First-principles data

CaSc2Te4 (space group P2/m)
functional: r2SCAN + SOC
remark: The undoped crystal's own electrons and holes change the coefficient by 10 μV/K or more up to 10¹⁸ per cm³ at 300 K, up to 10¹⁹ at 600 K and up to 10²⁰ at 900 K, and the second set's often at heavier doping and lower temperature too. Those values hang on the gap, and on giving electrons and holes the same relaxation time. r2SCAN usually makes a gap too narrow. HSE06 gives these bands a gap of 0.54 eV
Seebeck coefficient α (undoped, direction of maximum σ, T = 300 K): 19 μV/K
Seebeck coefficient α (undoped, direction of maximum σ, T = 600 K): -17 μV/K
Seebeck coefficient α (undoped, direction of maximum σ, T = 900 K): -25 μV/K
undoped Seebeck coefficient along the second-best conducting direction at room temperature: 177 μV/K
undoped Seebeck coefficient along the second-best conducting direction at 600 K: 100 μV/K
undoped Seebeck coefficient along the second-best conducting direction at 900 K: 70 μV/K

ordered CdTe0.75Se0.25 (space group #215)
functional: HSE06 + SOC
thermoelectric power of the undoped crystal at 600 K: -678 μV/K
thermoelectric power of the undoped crystal at 900 K: -442 μV/K

Sc2GeTe4 (space group C2/m)
functional: HSE06 + SOC
intrinsic S at room temperature along the principal axis with the smallest σ: -429 μV/K
intrinsic S at T = 600 K along the principal axis with the smallest σ: -454 μV/K
intrinsic S at T = 900 K along the principal axis with the smallest σ: -382 μV/K

Y3In3TiS8 (space group R-3m)
functional: HSE06 + SOC
Seebeck coefficient S_a of the undoped material at room temperature: -101 μV/K
Seebeck coefficient S_a of the undoped material at 600 K: -53 μV/K
Seebeck coefficient S_a of the undoped material at 900 K: -15 μV/K
intrinsic S_cc(300 K): 527 μV/K
intrinsic S_cc(600 K): 354 μV/K
intrinsic S_cc(900 K): 278 μV/K

MgGa2SnAs4 (space group I-42m)
functional: HSE06 + SOC
thermoelectric power of the undoped crystal at 600 K: -667 μV/K
thermoelectric power of the undoped crystal at 900 K: -429 μV/K

PrCd3P3 (space group #194)
functional: HSE
Seebeck coefficient S_a of the undoped material at 600 K: 40 μV/K
Seebeck coefficient S_a of the undoped material at 900 K: -13 μV/K

CaPtP (space group #26)
functional: HSE06 + SOC
Seebeck coefficient S_a of the undoped material at room temperature: -86 μV/K
Seebeck coefficient S_a of the undoped material at 600 K: -89 μV/K
Seebeck coefficient S_a of the undoped material at 900 K: -91 μV/K
intrinsic Seebeck coefficient along the b axis at room temperature: -16 μV/K
intrinsic Seebeck coefficient along the b axis at 600 K: -15 μV/K
intrinsic Seebeck coefficient along the b axis at 900 K: -30 μV/K

CsCeCuS3 (space group #63)
functional: r2SCAN + SOC
remark: The undoped crystal's own electrons and holes change the coefficient by 10 μV/K or more up to 10¹⁸ per cm³ at 600 K and up to 10¹⁹ at 900 K, and the second set's often at heavier doping and lower temperature too. Those values hang on the gap, and on giving electrons and holes the same relaxation time. r2SCAN usually makes a gap too narrow
thermoelectric power of the undoped crystal at 600 K: 622 μV/K
thermoelectric power of the undoped crystal at 900 K: 439 μV/K

CsPbBr3 (space group #127)
functional: HSE06 + SOC
Seebeck coefficient S_a of the undoped material at 900 K: 64 μV/K
intrinsic S_cc(900 K): -102 μV/K

La2CuS4 (space group #14)
functional: r2SCAN + SOC
thermoelectric power of the undoped crystal at 900 K: 156 μV/K

antiperovskite Y3InC
functional: r2SCAN + SOC
remark: The undoped crystal's own electrons and holes change the coefficient by 10 μV/K or more up to 10²⁰ per cm³ at 300 K, up to 10²⁰ at 600 K and up to 10²¹ at 900 K, and the second set's often at heavier doping and lower temperature too. Those values, of which some even have their sign reversed, hang on the overlap, and on giving electrons and holes the same relaxation time. r2SCAN can close a real gap. HSE06 gives these bands no gap
thermoelectric power of the undoped crystal at room temperature: -41 μV/K
thermoelectric power of the undoped crystal at 600 K: -30 μV/K
thermoelectric power of the undoped crystal at 900 K: -22 μV/K

LiMoS2 (space group #2)
functional: HSE06 + SOC
thermoelectric power of the undoped crystal at 900 K: -445 μV/K